Calculated properties

Compound	Space group	Theory	Remark	Result
cubic HgAt	F-43m, no. 216	PET-MAD-S 1.6 (machine-learned potential)	-	cell volume 383.0 Å³; number of formula units Z 4
trigonal TiSi₃O₈	P3m1, no. 156	GGA-PBEsol	-	cell volume 225.2 Å³; number of formula units Z 1
orthorhombic CaRhSi	Pnma, no. 62	r2SCAN meta-GGA	-	cell volume 215.0 Å³; number of formula units Z 4; volume per atom 17.92 Å³
trigonal NbTiMo₄	P3m1, no. 156	GGA-PBEsol	-	cell volume 93.57 Å³; number of formula units Z 1
monoclinic Pd₃Pt₂Sn₂	C2/m, no. 12	r2SCAN meta-GGA	-	cell volume 234.1 Å³; number of atoms in the cell 14
orthorhombic Cs₃SbO₄	Imm2, no. 44	HSE06 hybrid DFT	doubtful: two programs disagree under PBEsol	cell volume (16 atoms) 436.0 Å³; volume per atom 27.25 Å³
orthorhombic In₂Ga₂AlP₅	F222, no. 22	PET-OMat-S+D3(BJ) (machine-learned potential)	-	cell volume 888.2 Å³; number of formula units Z 4; volume per atom 22.21 Å³
tetragonal GeBiSbS₄	I-4m2, no. 119	PET-OMAD-S (machine-learned potential)	-	cell volume 325.3 Å³; number of atoms in the cell 14
Li3Au3H4F2	Cm	r2SCAN meta-GGA	-	cell volume (24 atoms) 275.9 Å³
Ba3Bi2	I-42d	r2SCAN+rVV10	-	cell volume (80 atoms) 3624 Å³
orthorhombic Ti₂BN	Cmcm, no. 63	r2SCAN meta-GGA	-	cell volume (16 atoms) 161.4 Å³; volume per atom 10.09 Å³
orthorhombic GeSi₃O₈	Cmmm, no. 65	PET-MAD-S 1.6 (machine-learned potential)	-	cell volume (24 atoms) 195.8 Å³; volume per atom 8.159 Å³
Pr3AlN	Pm-3m	r2SCAN+rVV10	-	cell volume (5 atoms) 127.2 Å³; volume per atom 25.43 Å³
SnC3	P-4m2	PET-OMAD-S (machine-learned potential)	-	cell volume 40.62 Å³; number of atoms in the cell 4; volume per atom 10.15 Å³
cubic GeSi₇	P-43m, no. 215	TPSS	-	cell volume 164.9 Å³; number of atoms in the cell 8; volume per atom 20.62 Å³
trigonal GaSiCN	P3m1, no. 156	WC	-	cell volume (4 atoms) 43.96 Å³
trigonal In₃PSb₂	P3m1, no. 156	HISS+SOC	-	cell volume (Z = 1) 186.8 Å³
tetragonal Ta₂W₃	I4/mmm, no. 139	mBEEF	-	cell volume 160.4 Å³; number of atoms in the cell 10; volume per atom 16.04 Å³
InGaSe2	P-6m2	DFT-LDA	-	cell volume 204.9 Å³; number of formula units Z 2
cubic Lu₂Si₂O₇	Fd-3m, no. 227	HSE06 hybrid DFT	-	cell volume (88 atoms) 860.6 Å³
monoclinic Li₄Cr₃Nb₂V₃O₁₆	Cm, no. 8	r2SCAN+U	-	cell volume 574.0 Å³; number of atoms in the cell 56
tetragonal YTi₂As₃	I4/mmm, no. 139	r2SCAN meta-GGA	-	cell volume (12 atoms) 237.6 Å³
K2Ca(TeO3)2	R-3m	r2SCAN meta-GGA	-	cell volume (hexagonal axes, Z = 3) 607.2 Å³
trigonal Rb₃ScNb₂O₈	P-3m1, no. 164	r2SCAN meta-GGA	-	cell volume 247.0 Å³; number of formula units Z 1; volume per atom 17.64 Å³
cubic V₂NbFe	Fm-3m, no. 225	r2SCAN meta-GGA	-	cell volume 213.4 Å³; number of atoms in the cell 16
monoclinic PbMg₄TeS₂Se₂	Cm, no. 8	GGA-PBEsol	-	cell volume (Z = 2) 442.9 Å³
monoclinic H₄SnN₂F₂	C2/m, no. 12	r2SCAN+D3(BJ)	-	cell volume 164.7 Å³; number of formula units Z 2
cubic Zn₃CdTe₄	P-43m, no. 215	GGA-PBE	-	cell volume 247.0 Å³; number of formula units Z 1
orthorhombic Tl₄CuO₂I₂	Ibam, no. 72	r2SCAN meta-GGA	-	cell volume 1083 Å³; number of atoms in the cell 36
monoclinic TaNbO₅	P2₁/m, no. 11	GGA-PBEsol	-	cell volume (14 atoms) 193.6 Å³
orthorhombic Ti₄N₄At₃Br	Fmm2, no. 42	r2SCAN+D3(BJ)	-	cell volume (48 atoms) 1014 Å³
tetragonal La₅In₃O	I4/mcm, no. 140	r2SCAN meta-GGA	-	cell volume 1111 Å³; number of formula units Z 4